Within DFT (PBEsol), Ga3PSb2 [Imm2] is found to have a cell volume (12 atoms) of 304.9 Å³.
Within DFT (r2SCAN), BaZnSb2O5 [P-1] is found to have a volume of the conventional unit cell (Z = 2) of 319.7 Å³ and a volume per atom of 17.76 Å³.
rock-salt TiC [Fm-3m] was studied in PET-MAD-S 1.6 (machine-learned potential), where its conventional cell volume (Z = 4) equals 82.04 Å³.
TiVW [P3m1] was studied in LAK, where its cell volume V equals 47.33 Å³, its number of formula units Z equals 1 and its volume per atom equals 15.78 Å³.
Within HISS, Ag3Hg2In3Te8 [P-4] is found to have a unit cell volume of 542.8 Å³, a number of formula units Z of 1 and a volume per atom of 33.93 Å³.
Within DFT (PBE), HfZr3Cr2N6 [P-3m1] is found to have a unit cell volume of 136.6 Å³, a number of formula units Z of 1 and a volume per atom of 11.39 Å³.
Within DFT (LDA), ZnTl2SnP4 [I-42m] is found to have a unit cell volume (16 atoms) of 384.1 Å³.
Within DFT (r2SCAN), CaYFe3O8 [P1] is found to have a volume of the conventional unit cell (13 atoms) of 153.9 Å³.
Within GFN1-xTB (tight binding), Mo3TaS8 [P-6m2] (remark: doubtful: it relaxed to a cell whose proportions differ from the given one's by over 8%) is found to have a unit cell volume (12 atoms) of 211.8 Å³.
cesium iodide (CsI) [Fm-3m] was studied in MACE-MPA-0+D3(BJ) (machine-learned potential), where its volume of the unit cell equals 443.5 Å³, its number of atoms in the cell equals 8 and its volume per atom equals 55.43 Å³.
SrCuGe3 [I4mm] was studied in DFT (r2SCAN), where its unit-cell volume equals 199.5 Å³ and its number of formula units Z equals 2.
Within r2SCAN+rVV10, Sr2CuIn3 [P3m1] is found to have a cell volume (6 atoms) of 168.1 Å³ and a volume per atom of 28.01 Å³.
Within r2SCAN+rVV10, Ni7PtGa16S32 [C2/m] is found to have a volume of the conventional unit cell (112 atoms) of 2187 Å³.
RbKNb2O6 [I4mm] was studied in DFT (r2SCAN), where its conventional cell volume equals 267.5 Å³ and its number of formula units Z equals 2.
Within MACE-MPA-0 (machine-learned potential), RuAg [Cmmm] is found to have a conventional cell volume (Z = 2) of 63.65 Å³.
Within MACE-MPA-0+D3(BJ) (machine-learned potential), GaBPSb [P3m1] is found to have a unit cell volume of 77.01 Å³, a number of atoms in the cell of 4 and a volume per atom of 19.25 Å³.